Calculated properties

[PET-MAD-S 1.6 (machine-learned potential)] rhombohedral LiNCO [R3m]: cell volume V (hexagonal axes) = 129.4 Å³, number of formula units Z = 3
[r2SCAN] tetragonal ErZnAsO [P4/nmm]: cell volume V = 134.2 Å³, number of formula units Z = 2
[vdW-DF-C09] orthorhombic indium oxyfluoride [Fddd]: cell volume V = 622.7 Å³, number of formula units Z = 16
[LDA] L12 PtNi₃: cell volume V = 45.17 Å³, number of formula units Z = 1, volume per atom = 11.29 Å³
[SevenNet-0 (machine-learned potential)] HfZrTi2Pd2 [P4mm]: cell volume V = 109.5 Å³, number of atoms in the cell = 6, volume per atom = 18.26 Å³
[PBE] Ta2Co21B6 [Fm-3m]: cell volume V = 1161 Å³, number of atoms in the cell = 116
[HSE06] Aurivillius-phase strontium bismuth tantalate [Cmc2₁]: cell volume V (56 atoms) = 781.8 Å³
[r2SCAN] tetragonal Zr₄CdAg [P4/mmm]: cell volume V (Z = 1) = 131.1 Å³
[PBEsol] CeTe [Fm-3m]: cell volume V = 242.1 Å³, number of atoms in the cell = 8
[PBEsol] rhombohedral Zr₄GeO₁₀ [R3̄m]: cell volume V (hexagonal axes, 45 atoms) = 472.3 Å³
[PBE0] orthorhombic Cs₂LaF₅ [Pnma]: cell volume V (Z = 4) = 809.0 Å³
[PBEsol] cubic Cs₄Ta₃BiO₁₂ [Im3̄m]: cell volume V (Z = 2) = 571.6 Å³